Within PBEsol, LuAlO3 (R3c) is found to have a unit-cell volume (hexagonal axes) of 298.5 Å³ and a number of atoms in the cell of 30.
VHf2S3Se3 (P3m1) was studied in PBE+D3(BJ), where its unit-cell volume equals 192.2 Å³ and its number of formula units Z equals 1.
Within LDA, Mn3Pd3SiGe2 (P-62m) is found to have a volume of the unit cell of 123.0 Å³ and a number of formula units Z of 1.
Within r2SCAN+rVV10, Sr2Rh2Br (P63/mmc) is found to have a conventional cell volume (Z = 2) of 272.6 Å³.
Within r2SCAN+rVV10, Hf2B3Cl (P-3m1) is found to have a unit-cell volume of 148.3 Å³ and a number of formula units Z of 2.
Within HSE12, Si6GeCSn4 (C2) is found to have a unit-cell volume (24 atoms) of 538.8 Å³ and a volume per atom of 22.45 Å³.
Within rev-vdW-DF2, C15 Laves phase TaV2 is found to have a volume of the conventional unit cell of 355.9 Å³ and a number of formula units Z of 8.
CsThS2F (P21/m) was studied in r2SCAN+rVV10, where its conventional cell volume (Z = 2) equals 309.4 Å³.
Within rev-vdW-DF2, cuprite Cu2O is found to have a conventional cell volume (6 atoms) of 79.48 Å³ and a volume per atom of 13.25 Å³.
SrPb3 (Pm-3m) was studied in PET-OMAD-S (machine-learned potential), where its unit cell volume equals 120.8 Å³ and its number of formula units Z equals 1.
Within PET-OMat-S+D3(BJ) (machine-learned potential), RbAlS2 (C2/c) is found to have a unit cell volume (Z = 4) of 439.8 Å³.
Within rigid-ion Morse (force field), TiSnO4 (Cmmm) is found to have a volume of the unit cell of 134.4 Å³ and a number of atoms in the cell of 12.
Within r²SCAN, CeNiSn (Pnma) is found to have a volume of the conventional unit cell of 259.4 Å³, a number of formula units Z of 4 and a volume per atom of 21.62 Å³.
CrTiH5 (Immm) was studied in r²SCAN, where its cell volume (Z = 2) equals 128.4 Å³.
CsCl-type CsBr (Pm-3m) was studied in revPBE, where its unit cell volume (2 atoms) equals 93.48 Å³.
Within SevenNet-l3i5 (machine-learned potential), K8LiAlP4 (C2/m) is found to have a unit-cell volume (28 atoms) of 1038 Å³.
Within MACE-MPA-0 (machine-learned potential), BaCaIn2AsP (C2/m) is found to have a unit-cell volume (24 atoms) of 703.1 Å³.
Within LDA, Ba2SbZnN (P4/mmm) is found to have a unit cell volume (Z = 1) of 134.5 Å³.
tetragonal rutile SnO2 was studied in SevenNet-0 (machine-learned potential), where its cell volume V (Z = 2) equals 75.59 Å³ and its volume per atom equals 12.60 Å³.
CuAuSe (C2/c) was studied in r2SCAN+rVV10, where its volume of the unit cell (Z = 8) equals 470.4 Å³.
Within r²SCAN, Sr2CaMgCl8 (Cmmm) is found to have a unit cell volume of 697.8 Å³, a number of atoms in the cell of 24 and a volume per atom of 29.07 Å³.
Within r²SCAN, Au2HfAl (P63/mmc) is found to have a volume of the unit cell (Z = 2) of 145.6 Å³.
Within SOGGA, Ti2Mo3WC3 (P3m1) is found to have a volume of the conventional unit cell (9 atoms) of 110.0 Å³ and a volume per atom of 12.22 Å³.
Within r²SCAN, ZrFe6Ge4 (R-3m) is found to have a unit cell volume (hexagonal axes) of 450.8 Å³ and a number of atoms in the cell of 33.